{"compound": "tetragonal Zr3GeO8", "space_group": "I-42m", "system": "holes in the valence band", "method": "r2SCAN with spin–orbit coupling", "absolute Seebeck coefficient S(T = 300 K) at doping level N = 1e+18 cm⁻³ [μV/K]": 697, "absolute Seebeck coefficient S(T = 300 K) at doping level N = 1e+19 cm⁻³ [μV/K]": 499, "absolute Seebeck coefficient S(T = 300 K) at doping level N = 1e+20 cm⁻³ [μV/K]": 308, "absolute Seebeck coefficient S(T = 300 K) at doping level N = 1e+21 cm⁻³ [μV/K]": 157}
{"compound": "monoclinic ZnAl2SiO6", "space_group": "C2/c", "method": "DFT (r2SCAN)", "stiffness coefficient c11 [GPa]": 240, "stiffness coefficient c12 [GPa]": 64.2, "stiffness coefficient c13 [GPa]": 55.0, "stiffness coefficient c22 [GPa]": 61.9, "stiffness coefficient c23 [GPa]": 26.3, "stiffness coefficient c33 [GPa]": 53.9}
{"compound": "Tl2Ti2O5", "space_group": "C2/m", "method": "DFT (r2SCAN)", "c-axis hole effective mass [m_e]": 1.0, "hole effective mass along b [m_e]": 2.3, "m_h* (⊥ bc plane) [m_e]": 4.8}
{"compound": "tetragonal silver zinc gallium oxide (AgZn2GaO4)", "space_group": "I-42m", "system": "silver on the zinc site (AgZn)", "method": "r2SCAN with HSE06 band edges", "(−/0) acceptor level above the valence band [eV]": 1.27, "(−/0) acceptor level below the conduction band [eV]": 0.37}
{"compound": "triclinic ordered Hf0.25Zr0.75O2", "space_group": "P1", "system": "holes in the valence band", "method": "r2SCAN with spin–orbit coupling", "peak relaxation-time-normalized power factor at 300 K [×10¹⁰ W/(m K² s)]": 12, "peak relaxation-time-normalized power factor at 600 K [×10¹⁰ W/(m K² s)]": 32, "peak relaxation-time-normalized power factor at 900 K [×10¹⁰ W/(m K² s)]": 44}
{"compound": "monoclinic CoCl2·6H2O", "space_group": "C2/m", "method": "r2SCAN+U+rVV10", "net spin moment [μ_B/atom]": 0.00}
{"compound": "rhombohedral intermetallic Ba2Rh2Zn", "space_group": "R-3m", "method": "PET-OMat-S (machine-learned potential)", "volume per atom [Å³/atom]": 34.6}
{"compound": "stannite Cu2CdSiTe4(110) surface", "system": "CdSiTe2-terminated, with Te beneath, from the bulk band edges", "method": "r2SCAN+rVV10", "surface electron affinity χ [eV]": 4.25}